Compound & Symmetry & Functional & Result \\
\hline
Bi7Ta3O18 & C2/m & r²SCAN shifted to the HSE06 gap & refractive index at 589 nm for light polarized at 27° to a 2.37; refractive index along the b axis at 589 nm 2.42; principal refractive index at 589 nm (axis inclined 31° to c) 2.43 \\
triclinic bikitaite (Li2Al2Si4O11(OH)2·H2O) & - & r²SCAN shifted to the HSE06 gap & refractive index at 589 nm for light polarized at 30° to b 1.51; refractive index at 589 nm for light polarized at 36° to a 1.52; principal refractive index at 589 nm (axis inclined 33° to c) 1.53 \\
C4H5CoN9 & P21/c & r²SCAN+rVV10 shifted to the HSE06 gap & principal refractive index at 589 nm (axis inclined 21° to c) 1.87; refractive index along the b axis at 589 nm 1.94; refractive index at 589 nm for light polarized at 18° to a 2.14 \\
MgMn2(PO4)2 & Amm2 & r²SCAN+U shifted to the HSE06 gap & refractive index for 589 nm light polarised parallel to the a-axis 1.71; refractive index along the b axis at 589 nm 1.71; refractive index n in the crystallographic c direction at λ = 589 nm 1.72 \\
Ca2TaVO6 & P-1 & r²SCAN+U shifted to the HSE06 gap & principal refractive index at 589 nm (axis inclined 21° to c) 2.11; refractive index at 589 nm for light polarized at 49° to a 2.14; refractive index at 589 nm for light polarized at 43° to a 2.17 \\
Cs2ThBr4Cl2 & C2/m & r²SCAN+rVV10 shifted to the HSE06 gap & principal refractive index at 589 nm (axis inclined 37° to c) 1.80; refractive index at 589 nm for light polarized at 35° to a 1.83; refractive index along the b axis at 589 nm 1.84 \\
CaGa4O7 & C2/c & r²SCAN shifted to the HSE06 gap & refractive index at 589 nm for light polarized at 6° to a 1.73; refractive index along the b axis at 589 nm 1.75; n(589 nm) nearly ⊥ ab 1.76 \\
Bi7Ru3O18 & Cm & r²SCAN shifted to the HSE06 gap & refractive index at 589 nm for light polarized at 18° to a 3.37; principal refractive index at 589 nm (axis inclined 13° to c) 3.65; refractive index along the b axis at 589 nm 4.02 \\